We ran r²SCAN+U on orthorhombic MnFe(PO4)2 (Pmn2_1) and found that its isochoric heat capacity (50 K) is 22 J/(mol K), its isochoric heat capacity (100 K) is 72 J/(mol K), its isochoric heat capacity (200 K) is 148 J/(mol K), its isochoric heat capacity (298 K) is 194 J/(mol K), its isochoric heat capacity (600 K) is 259 J/(mol K) and its isochoric heat capacity (1000 K) is 283 J/(mol K). When orthorhombic SrYCuS3 (Pnma) is calculated with r2SCAN, the isochoric heat capacity (50 K) is 39.6 J/(mol K), the isochoric heat capacity (100 K) is 88.8 J/(mol K), the isochoric heat capacity (200 K) is 127.8 J/(mol K), the isochoric heat capacity (298 K) is 139.2 J/(mol K), the isochoric heat capacity (600 K) is 147.0 J/(mol K) and the isochoric heat capacity (1000 K) is 148.8 J/(mol K). When tetragonal HgZn(SeCN)4 (I-4) is calculated with r2SCAN, the isochoric heat capacity (50 K) is 108 J/(mol K), the isochoric heat capacity (100 K) is 175 J/(mol K), the isochoric heat capacity (200 K) is 241 J/(mol K), the isochoric heat capacity (298 K) is 273 J/(mol K), the isochoric heat capacity (600 K) is 308 J/(mol K) and the isochoric heat capacity (1000 K) is 326 J/(mol K). We ran r²SCAN+rVV10 on cubic Mg3HgSe4 (P-43m) and found that its isochoric heat capacity (50 K) is 69.6 J/(mol K), its isochoric heat capacity (100 K) is 124.0 J/(mol K), its isochoric heat capacity (200 K) is 171.2 J/(mol K), its isochoric heat capacity (298 K) is 185.6 J/(mol K), its isochoric heat capacity (600 K) is 196.0 J/(mol K) and its isochoric heat capacity (1000 K) is 198.4 J/(mol K). When rhombohedral Ag6MgF8 (R-3) is calculated with r2SCAN, the isochoric heat capacity (50 K) is 129 J/(mol K), the isochoric heat capacity (100 K) is 230 J/(mol K), the isochoric heat capacity (200 K) is 315 J/(mol K), the isochoric heat capacity (298 K) is 344 J/(mol K), the isochoric heat capacity (600 K) is 366 J/(mol K) and the isochoric heat capacity (1000 K) is 370 J/(mol K). We ran r2SCAN on orthorhombic perovskite BiInO3 (Pna2_1) and found that its isochoric heat capacity (50 K) is 24.5 J/(mol K), its isochoric heat capacity (100 K) is 52.5 J/(mol K), its isochoric heat capacity (200 K) is 88.0 J/(mol K), its isochoric heat capacity (298 K) is 104.5 J/(mol K), its isochoric heat capacity (600 K) is 119.0 J/(mol K) and its isochoric heat capacity (1000 K) is 122.5 J/(mol K). When monoclinic Ba6ZnRu2O12 (C2/m) is calculated with r2SCAN, the isochoric heat capacity (50 K) is 105 J/(mol K), the isochoric heat capacity (100 K) is 235 J/(mol K), the isochoric heat capacity (200 K) is 380 J/(mol K), the isochoric heat capacity (298 K) is 443 J/(mol K), the isochoric heat capacity (600 K) is 500 J/(mol K) and the isochoric heat capacity (1000 K) is 514 J/(mol K). We ran r2SCAN on cubic PdSnS (P2_13) and found that its isochoric heat capacity (50 K) is 19.2 J/(mol K), its isochoric heat capacity (100 K) is 44.4 J/(mol K), its isochoric heat capacity (200 K) is 64.2 J/(mol K), its isochoric heat capacity (298 K) is 69.6 J/(mol K), its isochoric heat capacity (600 K) is 73.5 J/(mol K) and its isochoric heat capacity (1000 K) is 74.4 J/(mol K). When tetragonal Sr2Cu2ZnO2S2 (I4/mmm) is calculated with r2SCAN, the isochoric heat capacity (50 K) is 65.7 J/(mol K), the isochoric heat capacity (100 K) is 131.4 J/(mol K), the isochoric heat capacity (200 K) is 185.4 J/(mol K), the isochoric heat capacity (298 K) is 204.3 J/(mol K), the isochoric heat capacity (600 K) is 218.7 J/(mol K) and the isochoric heat capacity (1000 K) is 222.3 J/(mol K). We ran r2SCAN on TlRaIO6 (P312) and found that its isochoric heat capacity (50 K) is 51.3 J/(mol K), its isochoric heat capacity (100 K) is 89.1 J/(mol K), its isochoric heat capacity (200 K) is 143.1 J/(mol K), its isochoric heat capacity (298 K) is 175.5 J/(mol K), its isochoric heat capacity (600 K) is 208.8 J/(mol K) and its isochoric heat capacity (1000 K) is 218.7 J/(mol K). We ran r²SCAN+U on tetragonal Gd2Mo2O7 (I4_1/a) and found that its isochoric heat capacity (50 K) is 37 J/(mol K), its isochoric heat capacity (100 K) is 94 J/(mol K), its isochoric heat capacity (200 K) is 175 J/(mol K), its isochoric heat capacity (298 K) is 217 J/(mol K), its isochoric heat capacity (600 K) is 257 J/(mol K) and its isochoric heat capacity (1000 K) is 267 J/(mol K). When orthorhombic CuMg3Sn2S8 (Imm2) is calculated with r2SCAN, the isochoric heat capacity (50 K) is 69 J/(mol K), the isochoric heat capacity (100 K) is 176 J/(mol K), the isochoric heat capacity (200 K) is 283 J/(mol K), the isochoric heat capacity (298 K) is 316 J/(mol K), the isochoric heat capacity (600 K) is 340 J/(mol K) and the isochoric heat capacity (1000 K) is 346 J/(mol K). We ran r²SCAN+rVV10 on LiBaAs (P-6m2) and found that its isochoric heat capacity (50 K) is 28.5 J/(mol K), its isochoric heat capacity (100 K) is 46.8 J/(mol K), its isochoric heat capacity (200 K) is 63.0 J/(mol K), its isochoric heat capacity (298 K) is 68.7 J/(mol K), its isochoric heat capacity (600 K) is 73.2 J/(mol K) and its isochoric heat capacity (1000 K) is 74.1 J/(mol K). When Nb2Pd3Se8 (Pbam) is calculated with r2SCAN, the isochoric heat capacity (50 K) is 92 J/(mol K), the isochoric heat capacity (100 K) is 203 J/(mol K), the isochoric heat capacity (200 K) is 283 J/(mol K), the isochoric heat capacity (298 K) is 304 J/(mol K), the isochoric heat capacity (600 K) is 318 J/(mol K) and the isochoric heat capacity (1000 K) is 322 J/(mol K). When Zn7P10 (Fdd2) is calculated with r2SCAN, the isochoric heat capacity (50 K) is 99 J/(mol K), the isochoric heat capacity (100 K) is 209 J/(mol K), the isochoric heat capacity (200 K) is 328 J/(mol K), the isochoric heat capacity (298 K) is 372 J/(mol K), the isochoric heat capacity (600 K) is 410 J/(mol K) and the isochoric heat capacity (1000 K) is 418 J/(mol K). We ran r2SCAN on orthorhombic SrCuScSe2S (Cmcm) and found that its isochoric heat capacity (50 K) is 48.0 J/(mol K), its isochoric heat capacity (100 K) is 99.0 J/(mol K), its isochoric heat capacity (200 K) is 132.6 J/(mol K), its isochoric heat capacity (298 K) is 141.6 J/(mol K), its isochoric heat capacity (600 K) is 147.6 J/(mol K) and its isochoric heat capacity (1000 K) is 148.8 J/(mol K).